Calculated properties

MgCoTeO<sub>6</sub> [P312, #149]
functional: r²SCAN+U
volume: 10.6 Å³/atom

ordered CdTe<sub>0.5</sub>Se<sub>0.5</sub>(10-10) [P3m1, #156], CdTe-terminated, with CdSe beneath, from the bulk band edges
functional: r²SCAN+rVV10
surface electron affinity: 4.92 eV